lisiguangite (BiCuPtS3) was studied in r²SCAN+rVV10, where its modulus of rigidity (G) equals 27 GPa and its Young's modulus equals 73 GPa.